Computed values

r2SCAN+rVV10 predicts that CaGa2Te4 (I422) has a cell volume (Z = 2) of 432.6 Å³.

PBE gives SnZnN2 (P-4m2) a unit cell volume of 55.65 Å³ and a number of formula units Z of 1.